- FeNi14Zn (Amm2): r2SCAN distance to the convex hull 50 meV atom⁻¹, E_coh per atom 4.47 eV/atom, density of states at the Fermi level 1.05 per eV per atom, unrenormalised electronic heat capacity coefficient 39.7 mJ/(mol K²), mass density 9.11 g/cm³
- Sc3RuIn3Si2 (P-62m): r2SCAN distance to the convex hull 153 meV atom⁻¹, E_coh per atom 4.42 eV/atom, density of states at the Fermi level 0.31 per eV per atom, unrenormalised electronic heat capacity coefficient 6.57 mJ/(mol K²), mass density 6.01 g/cm³